DFT results

Within r2SCAN+rVV10, harmonic, BiO2Zr2 (I4/mmm) is found to have a ratio of the lowest phonon gap's upper edge to its lower (1 if there is no gap) by r2SCAN of 1.26, a zero-point energy by r2SCAN of 48.2 meV per atom and a vibrational entropy at 298 K by r2SCAN of 133.5 J/(mol K).
Within r2SCAN, BiSc5 (Cmmm) is found to have an energy above hull of 76 meV/atom, a cohesive energy of 3.99 eV/atom, a states at Fermi level of 0.89 per eV per atom, an unenhanced Sommerfeld coefficient of 12.54 mJ/(mol K²), a density of 4.93 g/cm³ and a formation energy with spin-orbit coupling of -0.234 eV/atom.
Within PBEsol+DMFT, AlV3 (Cmcm) is found to have an electronic heat capacity coefficient γ of 6.600 mJ/(mol K²).
Co2GaGe (Fm-3m) was studied in PBEsol+DMFT, where its electronic heat capacity coefficient γ equals 26.280 mJ/(mol K²).
the OSn2Ti6(1 1 1) surface (Fm-3m) (9.5 Å thick film) was studied in PBEsol+DMFT, where its electronic heat capacity coefficient γ equals 53.721 mJ/(mol K²).
TbTaO4 (C2/c) was studied in r2SCAN, where its isochoric heat capacity (50 K) equals 19.8 J/(mol K), its isochoric heat capacity (100 K) equals 49.8 J/(mol K), its isochoric heat capacity (200 K) equals 91.2 J/(mol K), its isochoric heat capacity (298 K) equals 113.4 J/(mol K), its isochoric heat capacity (600 K) equals 138.0 J/(mol K) and its isochoric heat capacity (1000 K) equals 145.2 J/(mol K).
Within r2SCAN+rVV10, TaPd2Te3 (P21/m) is found to have an energy above hull of 12 meV/atom, a cohesive energy of 4.55 eV/atom, a states at Fermi level of 0.36 per eV per atom, an unenhanced Sommerfeld coefficient of 5.04 mJ/(mol K²), a density of 8.74 g/cm³ and a formation energy with spin-orbit coupling of -0.419 eV/atom.
Within r2SCAN+rVV10, Fe(H2PO2)3 (R-3) is found to have a vibrational entropy (50 K) of 18 J/(mol K), a vibrational entropy (100 K) of 59 J/(mol K), a vibrational entropy (200 K) of 144 J/(mol K), a vibrational entropy (298 K) of 216 J/(mol K), a vibrational entropy (600 K) of 389 J/(mol K) and a vibrational entropy (1000 K) of 550 J/(mol K).
Within r2SCAN, AlAu5Sn (C2/c) is found to have an energy above hull of 91 meV/atom, a cohesive energy of 3.52 eV/atom, a states at Fermi level of 0.31 per eV per atom, an unenhanced Sommerfeld coefficient of 5.18 mJ/(mol K²), a density of 13.64 g/cm³ and a formation energy with spin-orbit coupling of -0.099 eV/atom.
Co3CuPt (R3m) was studied in PBEsol+DMFT, where its electronic heat capacity coefficient γ equals 105.60 mJ/(mol K²).
Pd2SnBi (Pbcm) was studied in r2SCAN, where its energy above hull equals 18 meV/atom, its cohesive energy equals 3.82 eV/atom, its states at Fermi level equals 0.47 per eV per atom, its unenhanced Sommerfeld coefficient equals 4.40 mJ/(mol K²), its density equals 10.51 g/cm³ and its formation energy with spin-orbit coupling equals -0.355 eV/atom.
Within PBEsol+DMFT, TiSnVS6 (P-31c) is found to have an electronic heat capacity coefficient γ of 17.856 mJ/(mol K²).